DFT results

Pt4V3Hf (space group I4mm); DFT (PBEsol); volume of the conventional unit cell 242.1 Å³; number of formula units Z 2
Mo5Ta4Ti (space group P4/mmm); PET-OMat-S (machine-learned potential); cell volume 166.6 Å³; number of formula units Z 1
Ir2V (space group I4_1/amd); MACE-MPA-0 (machine-learned potential); volume of the unit cell 338.0 Å³; number of atoms in the cell 24
GaNb3C2 (space group P6_3/mmc); DFT (r2SCAN); cell volume (12 atoms) 160.1 Å³